{"formula": "WMo2Cr", "sg": "P4mm", "xc": "r2SCAN", "volume [Å³/atom]": 14.7}
{"formula": "MnSnSb", "sg": "Fmmm", "xc": "r2SCAN", "formation energy [eV/atom]": 0.02}
{"formula": "Cs2NiF6", "sg": "Fm-3m", "xc": "r2SCAN+U", "electron density of states mass [m_e]": 13, "effective density of conduction states at 300 K [per cm³]": 1.2e+21, "distance to the next conduction band [eV]": 0.02, "hole mass [m_e]": 9.0, "hole density of states mass [m_e]": 16, "effective density of valence states at 300 K [per cm³]": 1.6e+21}
{"formula": "gamma-Li3PS4", "case": "at T = 300 K", "xc": "r2SCAN", "cubic forces at classical thermal displacements percent of harmonic": 20, "four phonon percent of heat carrying phonons scattering": 14, "tunnelling percent of conductivity": 4}
{"formula": "CaNi2Cu", "sg": "R3m", "xc": "r2SCAN", "states at the Fermi level [per eV per atom]": 0.51}
{"formula": "MnPdTiSe4", "sg": "Cm", "xc": "r2SCAN", "elastic constant (C46) [GPa]": -2.2}
{"formula": "LaNb4O6", "sg": "P4/mmm", "xc": "r2SCAN", "formation energy [eV/atom]": -2.64}
{"formula": "MgGa3", "sg": "I4/mmm", "case": "neutral Mg vacancy, 36-atom cell", "xc": "r2SCAN", "density of states within about 0.4 eV of the Fermi level [states/eV per atom]": 0.362}
{"formula": "Na2Ce2Cl7", "sg": "Imm2", "xc": "HSE06", "calculated band gap [eV]": 1.02}
{"formula": "half-Heusler TiPtGe", "case": "C(Ge), growth conditions giving the lowest defect formation energy", "xc": "r2SCAN with HSE06 band edges", "remark": "further charges may be stable", "formation energy with Fermi level at valence band top (charge +1) [eV]": 4.49, "formation energy with Fermi level at valence band top (charge 0) [eV]": 4.44, "formation energy with Fermi level at valence band top (charge -2) [eV]": 7.13, "formation energy with Fermi level at valence band top (charge -3) [eV]": 8.14, "formation energy with Fermi level at valence band top (charge -4) [eV]": 9.35}
{"formula": "MgVO3", "sg": "Cmcm", "case": "ε_biax = +2.4% in the (100) plane", "xc": "TASK", "largest spin moment on one atom [μB]": 1.139}
{"formula": "SrAg2GeO4", "sg": "I222", "xc": "r2SCAN", "formation energy [eV/atom]": -1.55}
{"formula": "LaZrCo", "sg": "P4/nmm", "xc": "r2SCAN", "mean Bader charge (La) [e]": 0.86, "mean Bader charge (Zr) [e]": 1.07, "mean Bader charge (Co) [e]": -1.93}
{"formula": "rock-salt CaTe", "sg": "Fm-3m", "xc": "r2SCAN+rVV10", "formation energy [eV/atom]": -1.93, "observed": "formation enthalpy = -263.6 kJ/mol (B1, 298.15 K)"}
{"formula": "SrCoIO6", "sg": "P312", "xc": "r2SCAN", "hole mass (in the ab plane) [m_e]": 16, "hole mass (along c) [m_e]": 11}
{"formula": "NaCeVO5", "sg": "C2/c", "xc": "r2SCAN", "hole mass (along c) [m_e]": 0.71}
{"formula": "Ca12P6N", "sg": "R-3", "xc": "r2SCAN+rVV10", "density [g/cm³]": 2.24}
{"formula": "NbNiS2", "sg": "P21/c", "xc": "r2SCAN+rVV10", "calculated layer band gap [eV]": 0.00}
{"formula": "Mg5IrPt4", "sg": "P4/mmm", "xc": "r2SCAN", "resistivity times mean free path along worst axis [×10⁻¹⁶ Ω m²]": 20.3}
{"formula": "C10H14Cl6Ga2S2", "sg": "C2/c", "xc": "r2SCAN+rVV10", "energy above hull [meV/atom]": 39, "cohesive energy [eV/atom]": 4.24, "density [g/cm³]": 1.92}
{"formula": "Rb2In2SiGe3O12", "sg": "P1", "xc": "SevenNet-0 (machine-learned potential)", "lowest optical phonon at the zone centre (negative if imaginary) [cm⁻¹]": 57.24}
{"formula": "Ta2PtAl", "sg": "P4mm", "xc": "r2SCAN", "states at the Fermi level [per eV per atom]": 0.42}
{"formula": "ordered NbNiGe0.5Si0.5", "sg": "Pmc21", "xc": "r2SCAN", "elastic constant (C44) [GPa]": 76.0, "elastic constant (C55) [GPa]": 94.1, "elastic constant (C66) [GPa]": 127}
{"formula": "CsHgScSe3", "sg": "Cmcm", "xc": "r2SCAN+rVV10", "mean Bader basin volume (Cs) [Å³]": 36.8, "mean Bader basin volume (Hg) [Å³]": 23.2, "mean Bader basin volume (Sc) [Å³]": 11.2, "mean Bader basin volume (Se) [Å³]": 34.4}